Simulation summary

Compound & Symmetry & Case & Method & Remark & Result \\
\hline
Ta$_{2}$Ca$_{4}$O$_{9}$ & Pbcn & - & r2SCAN & - & distance to the next valence band 0.00 eV \\
LaLuO3 & R-3 & electrons & r2SCAN + spin-orbit coupling & - & Seebeck coefficient at 600 K (doping 1e+18 per cm³) -584 μV/K; Seebeck coefficient at 600 K (doping 1e+19 per cm³) -389 μV/K; Seebeck coefficient at 600 K (doping 1e+20 per cm³) -215 μV/K; Seebeck coefficient at 600 K (doping 1e+21 per cm³) -116 μV/K \\
Cr$_{2}$AlTl$_{3}$Se$_{6}$ & C2/m & - & r2SCAN & - & sizes of spin moments (with spin-orbit coupling, Cr) 2.99 μB; net spin moment (with spin-orbit coupling) 6.01 μB per formula unit \\
Ca2HgO2Cl2 & C2/m & - & HSE06 & - & computed band gap 4.9 eV \\
GaAuO$_{2}$ & R-3m & - & r2SCAN & - & shear modulus 60.1 GPa; Young's modulus 162 GPa; Poisson ratio 0.35; density 10.3 g/cm³; hydrostatic bulk modulus 173 GPa; universal anisotropy index 2.6 \\
Al$_{2}$Au$_{2}$Ce & P4/nmm & - & r2SCAN & - & magnetic moment 0.0 μB/atom \\
RuAgO$_{4}$ & P-1 & - & HSE06 & - & sizes of the largest moments within atomic spheres (Ru) 0.70 μB; sizes of the largest moments within atomic spheres (O) 0.23 μB \\
MgV6Ge6 & P6/mmm & - & r2SCAN & - & field gradient Vzz (Mg) -1.27 ×10²¹ V/m²; field gradient's asymmetry (Mg) 0.00; quadrupole coupling size (Mg) 6.12 MHz; highest NQR line (Mg) 1.84 MHz; field gradient Vzz (V) -6.49 ×10²¹ V/m²; field gradient's asymmetry (V) 0.95 \\
Ru$_{2}$Ba$_{6}$ON$_{6}$ & R-3 & - & r2SCAN & - & elastic constant (C11) 116 GPa; elastic constant (C12) 40.1 GPa; elastic constant (C13) 33.4 GPa; elastic constant (C33) 82.7 GPa; elastic constant (C44) 20.8 GPa; elastic constant (C14) 1.1 GPa \\
Al$_{4}$Mn$_{4}$Si$_{3}$Ge & I4mm & - & HSE06 & doubtful & volume 16 Å³/atom \\
Ti5GaSb2 & I4/mcm & - & r2SCAN & - & mean on site force constant (Ti) 137 N/m; mean on site force constant (Ga) 155 N/m; mean on site force constant (Sb) 180 N/m \\
CaMg$_{2}$As$_{2}$(0001)/hexagonal CdSe(0001)A interface & - & - & r2SCAN+rVV10 with HSE06 band edges & - & valence offset (film less substrate) 1.00 eV; conduction offset (film less substrate) 1.38 eV \\
ScTaO$_{4}$(010) with a MgTi$_{2}$O$_{5}$(110) overlayer & - & - & r2SCAN+rVV10 & - & work of separation 1.41 J/m²; shortest distance across 2.01 Å; interface dipole 0.04 eV \\
NpY$_{2}$Na$_{2}$S$_{6}$ & C2/m & - & r2SCAN+rVV10 & - & computed least direct gap 1.53 eV; computed band gap with spin-orbit coupling 1.37 eV \\
NbTa$_{3}$CaSrSi$_{8}$O$_{28}$ & P1 & - & a fit to the RPA's screening (on r2SCAN's bands) & - & inverse range of the screening 1.30 Å⁻¹ \\
ReCs$_{2}$ClF$_{6}$ & C2/m & - & r2SCAN shifted to the HSE06 gap & - & refractive index at 589 nm (nearly perpendicular to the bc plane) 1.53; refractive index at 589 nm (along b) 1.58; refractive index at 589 nm (at 5° from c) 1.59 \\
Ta$_{2}$MgO$_{6}$ & P321 & - & r2SCAN & - & largest longitudinal e 0.01 C/m²; largest longitudinal d 0.0 pC/N; largest shear d 5.1 pC/N; size of hydrostatic d 0.0 pC/N; largest longitudinal g 0.0 mV m/N; largest thickness coupling k2 0.0 % \\
Bi$_{2}$Ge$_{2}$Se$_{5}$ & P-3m1 & - & r2SCAN + spin-orbit coupling & The undoped crystal's own electrons and holes change the coefficient by 10 μV/K or more up to 10¹⁹ per cm³ at 600 K and up to 10²⁰ at 900 K, and the second set's often at heavier doping and lower temperature too. Those values hang on the gap, and on giving electrons and holes the same relaxation time. r2SCAN usually makes a gap too narrow. HSE06 gives these bands a gap of 0.39 eV & undoped Seebeck coefficient (a, 300 K) -72 μV/K; undoped Seebeck coefficient (a, 600 K) 13 μV/K; undoped Seebeck coefficient (c, 300 K) 401 μV/K; undoped Seebeck coefficient (c, 600 K) 390 μV/K; undoped Seebeck coefficient (c, 900 K) 333 μV/K \\
Ti2C & Pbcn & - & r2SCAN & - & field gradient Vzz (Ti) 7.09 ×10²¹ V/m²; field gradient's asymmetry (Ti) 0.87; quadrupole coupling size (Ti) 42.3 MHz; highest NQR line (Ti) 8.34 MHz; field gradient Vzz (C) -0.42 ×10²¹ V/m²; field gradient's asymmetry (C) 0.64 \\
HfCu$_{2}$Se$_{3}$ & C2/m & Se interstitial, under the most favorable growth conditions for the defect & r2SCAN with HSE06 band edges & further charges may be stable & formation energy with Fermi level at valence band top (charge 0) 2.14 eV; formation energy with Fermi level at valence band top (charge -1) 3.72 eV \\
Nb2AuC & R-3m & - & SevenNet-0 (machine-learned potential) & - & lowest optical phonon at the zone centre (negative if imaginary) 76.43 cm⁻¹ \\
ZnCaBa & P4/nmm & (110) surface, slab thickness = 5.4 Å & HSE12s & - & density of states within about 0.2 eV of the Fermi level 0.986 states/eV per atom \\
PdMgRbCl$_{6}$ & C2 & - & r2SCAN+rVV10 & - & magnetisation 0.046 T \\
CuLi$_{4}$Cl$_{5}$ & R3m & Li-site Hg (site 3 of 4), substitution level 1/16 & PBEsol & doubtful: the moment doesn't fit the electron count, so bands are partly filled on this k-mesh & computed widest gap near the Fermi level 1.722 eV; computed gap between filled and empty levels 0.000 eV \\